Crystal; Space group; Method; Result
Ag1 Co2 Sn4; C2/m; PBEsol; volume of the conventional unit cell (14 atoms) 267.6 Å³
Ga3 Nb2; Cmcm; PBEsol; "volume of the conventional unit cell (Z = 4) 322.0 Å³; volume per atom 16.10 Å³"
Fe2 Ni1 Pd1 Pt2; P4mm; PET-OMat-S (machine-learned potential); "volume of the conventional unit cell (Z = 1) 78.14 Å³; volume per atom 13.02 Å³"
CoNiGeSi; Pmn21; PET-OMat-S (machine-learned potential); volume of the conventional unit cell (8 atoms) 101.5 Å³
N2 Nb1 O4 Sr2 Ta1; P4cc; SevenNet-0 (machine-learned potential); "volume of the conventional unit cell 270.8 Å³; number of formula units Z 2"
FeNiB2; Amm2; SevenNet-0 (machine-learned potential); "volume of the conventional unit cell 63.81 Å³; number of formula units Z 2"
Ag1 Bi1 S1; Pnma; r²SCAN; "volume of the conventional unit cell 340.9 Å³; number of atoms in the cell 12"
I2 Se2 Ti1; C2/m; r2SCAN+D3(BJ)-ATM; "volume of the conventional unit cell 610.1 Å³; number of atoms in the cell 20; volume per atom 30.50 Å³"
Ni1 Pt1; R-3m; revPBE; volume of the conventional unit cell (hexagonal axes, Z = 3) 82.91 Å³
I3 Zr1; Pmmn; HSE06+D3; "volume of the conventional unit cell 571.5 Å³; number of formula units Z 4"
C1 N1 Ti1 V1; P3m1; PBEsol; "volume of the conventional unit cell 36.21 Å³; number of atoms in the cell 4"
Al1 Cl5 Cs2; C2/m; r2SCAN+rVV10; volume of the conventional unit cell (32 atoms) 999.7 Å³
Au1 Lu1 Se3 Sr1; P21/m; r2SCAN+rVV10; volume of the conventional unit cell (12 atoms) 297.4 Å³
Ag3 Dy3 Sb4; I-43d; r²SCAN; "volume of the conventional unit cell 970.4 Å³; number of formula units Z 4"
As1 Hf4 Sb1; Cmcm; PBEsol; "volume of the conventional unit cell 482.2 Å³; number of atoms in the cell 24; volume per atom 20.09 Å³"
Co1 Mn1 S1; P-43m; PBEsol; "volume of the conventional unit cell 159.1 Å³; number of formula units Z 4; volume per atom 13.26 Å³"
Br1 P1 Sc2; P4/mmm; PBEsol; volume of the conventional unit cell (4 atoms) 71.97 Å³
F2 Ni1 O2 Sr2; I4/mmm; PBEsol; volume of the conventional unit cell (14 atoms) 193.2 Å³
Ga4 Pd1 Sc5; P4/mmm; PET-OMAD-S (machine-learned potential); volume of the conventional unit cell (Z = 1) 180.1 Å³
Co3 Pt2; R-3m; MACE-MPA-0 (machine-learned potential); volume of the conventional unit cell (hexagonal axes, Z = 3) 198.9 Å³
β-CuBr; P63mc; SevenNet-l3i5+D3(BJ) (machine-learned potential); volume of the conventional unit cell (4 atoms) 88.18 Å³
F6 Na3 Sc1; Fm-3m; r2SCAN+rVV10; "volume of the conventional unit cell (Z = 4) 561.2 Å³; volume per atom 14.03 Å³"
Eu3Sb4S9; Pnma; r2SCAN0; volume of the conventional unit cell (Z = 4) 1589 Å³
Au4 Y2 Zn3; Cmce; r²SCAN; "volume of the conventional unit cell 684.0 Å³; number of atoms in the cell 36; volume per atom 19.00 Å³"